First-principles data

With HSE06 hybrid DFT, we obtain for Pd<sub>3</sub>CuZn<sub>2</sub> (P4/mmm) a theoretical band gap of 0.0 eV.
Calculations on Ra<sub>2</sub>FeNpO<sub>6</sub> (I4/mmm) with r²SCAN+U shifted to the HSE06 gap yield a refractive index at long wavelengths of 2.23, an electronic permittivity of 4.97, a refractive index at 589 nm of 2.37, a birefringence at long wavelengths of 0.041, a birefringence at 589 nm of 0.087 and an onset of direct absorption at 1 per μm of 2.50 eV.
Calculations on AcNiRu(011) (Imma) with r2SCAN meta-GGA yield a work function of 2.2 eV.
With r2SCAN meta-GGA, we obtain for HfRh<sub>2</sub>Pt<sub>8</sub> (C2/m) a volume of 15 Å³/atom.